{"formula": "Ag2InAlSe4", "sg": "No. 82", "xc": "WC", "volume of the conventional unit cell [Å³]": 419.9, "number of formula units Z": 2}
{"formula": "MgGa2SnN4", "sg": "Pc", "xc": "r2SCAN+rVV10", "unit cell volume [Å³]": 199.5, "number of formula units Z": 2}